First-principles data

DFT (r2SCAN) run on monoclinic Zr6Ga3C2N (C2/m) finished: shear modulus G = 87.5 GPa, Young's modulus = 217 GPa, Poisson ratio (ν) = 0.24, mass density = 6.63 g/cm3, bulk modulus = 139 GPa, universal elastic anisotropy index = 0.85
DFT (r2SCAN) run on tetragonal YbPb (P4/mmm) finished: shear modulus G = 22.7 GPa, Young's modulus = 58.5 GPa, Poisson ratio (ν) = 0.29, mass density = 11.2 g/cm3, bulk modulus = 45.7 GPa, universal elastic anisotropy index = 0.08
DFT (r2SCAN) run on ScZr2Ga2 (P4/mbm) finished: shear modulus G = 68 GPa, Young's modulus = 168 GPa
DFT (r2SCAN) run on orthorhombic ordered Hf0.5Ti0.5Nb3 (Cmmm) finished: shear modulus G = 30.2 GPa, Young's modulus = 85.0 GPa, Poisson ratio (ν) = 0.41, mass density = 8.89 g/cm3, bulk modulus = 152 GPa, universal elastic anisotropy index = 0.45
DFT (r2SCAN) run on tetragonal LaZnBiO (P4/nmm) finished: shear modulus G = 17.3 GPa, Young's modulus = 47.4 GPa, Poisson ratio (ν) = 0.37, mass density = 7.98 g/cm3, bulk modulus = 59.2 GPa, universal elastic anisotropy index = 8.1
r²SCAN+rVV10 run on CdGaSbS (R3m) finished: shear modulus G = 26 GPa, Young's modulus = 68 GPa
DFT (r2SCAN) run on Sc5TiAu4 (P4/mmm) finished: shear modulus G = 33.5 GPa, Young's modulus = 90.5 GPa, Poisson ratio (ν) = 0.35, mass density = 8.91 g/cm3, bulk modulus = 101 GPa, universal elastic anisotropy index = 2.3
DFT (r2SCAN) run on Pd3Cu3Au2 (Pmmm) finished: shear modulus G = 46.8 GPa, Young's modulus = 128 GPa, Poisson ratio (ν) = 0.37, mass density = 13.1 g/cm3, bulk modulus = 168 GPa, universal elastic anisotropy index = 1.3
DFT (r2SCAN) run on BaCa5 (P4/mmm) finished: shear modulus G = 7.5 GPa, Young's modulus = 19.3 GPa, Poisson ratio (ν) = 0.29, mass density = 2.01 g/cm3, bulk modulus = 15.5 GPa, universal elastic anisotropy index = 2.4
DFT (r2SCAN) run on CeSiO (Cmcm) finished: shear modulus G = 56 GPa, Young's modulus = 130 GPa
r²SCAN+rVV10 run on orthorhombic BaSc2Te4 (Pnma) finished: shear modulus G = 26.8 GPa, Young's modulus = 67.9 GPa, Poisson ratio (ν) = 0.26, mass density = 5.49 g/cm3, bulk modulus = 48.1 GPa, universal elastic anisotropy index = 0.09
DFT (r2SCAN) run on Hf2ZrTiWC5 (P63mc) finished: shear modulus G = 199 GPa, Young's modulus = 480 GPa
DFT (r2SCAN) run on tetragonal Sc2CoSn2 (I4_1/amd) finished: shear modulus G = 51.8 GPa, Young's modulus = 130 GPa, Poisson ratio (ν) = 0.26, mass density = 6.34 g/cm3, bulk modulus = 88.3 GPa, universal elastic anisotropy index = 0.14
DFT (r2SCAN) run on tetragonal Zr2Ta2Ru (I4/mmm) finished: shear modulus G = 64.2 GPa, Young's modulus = 170 GPa, Poisson ratio (ν) = 0.32, mass density = 11.5 g/cm3, bulk modulus = 162 GPa, universal elastic anisotropy index = 0.02
DFT (r2SCAN) run on tetragonal Ca2ScPt7P3 (I-4m2) finished: shear modulus G = 59.9 GPa, Young's modulus = 160 GPa, Poisson ratio (ν) = 0.34, mass density = 11.9 g/cm3, bulk modulus = 162 GPa, universal elastic anisotropy index = 0.03
DFT (r2SCAN) run on orthorhombic NaRhGeO4 (Imma) finished: shear modulus G = 64.2 GPa, Young's modulus = 169 GPa, Poisson ratio (ν) = 0.32, mass density = 5.53 g/cm3, bulk modulus = 155 GPa, universal elastic anisotropy index = 1.0
DFT (r2SCAN) run on cubic Nb6IrGa (Pm-3) finished: shear modulus G = 93 GPa, Young's modulus = 241 GPa
r²SCAN+rVV10 run on triclinic Cd2ZnBe7Te10 (P1) finished: shear modulus G = 32 GPa, Young's modulus = 80 GPa
DFT (r2SCAN) run on Zr4MnZn3 (P4/mmm) finished: shear modulus G = 41.1 GPa, Young's modulus = 109 GPa, Poisson ratio (ν) = 0.32, mass density = 6.91 g/cm3, bulk modulus = 101 GPa, universal elastic anisotropy index = 2.3
r²SCAN+rVV10 run on triclinic C5H8BrIN2OS (P-1) finished: shear modulus G = 6.0 GPa, Young's modulus = 15.6 GPa, Poisson ratio (ν) = 0.30, mass density = 2.40 g/cm3, bulk modulus = 11.4 GPa, universal elastic anisotropy index = 5.1
r²SCAN+rVV10 run on inverse perovskite Ba3PbO (Pm-3m) finished: shear modulus G = 28.5 GPa, Young's modulus = 69.4 GPa, Poisson ratio (ν) = 0.22, mass density = 6.50 g/cm3, bulk modulus = 41.0 GPa, universal elastic anisotropy index = 0.01
r²SCAN+U run on rhombohedral Ca4MnF10 (R-3m) finished: shear modulus G = 41.6 GPa, Young's modulus = 109 GPa, Poisson ratio (ν) = 0.31, mass density = 3.44 g/cm3, bulk modulus = 93.5 GPa, universal elastic anisotropy index = 0.66
DFT (r2SCAN) run on HoRuB2 (Pnma) finished: shear modulus G = 118 GPa, Young's modulus = 296 GPa, Poisson ratio (ν) = 0.25, mass density = 9.76 g/cm3, bulk modulus = 197 GPa, universal elastic anisotropy index = 0.15
DFT (r2SCAN) run on tetragonal Zr12AgIn3 (P4/mmm) finished: shear modulus G = 46.2 GPa, Young's modulus = 120 GPa, Poisson ratio (ν) = 0.30, mass density = 7.29 g/cm3, bulk modulus = 99.8 GPa, universal elastic anisotropy index = 0.46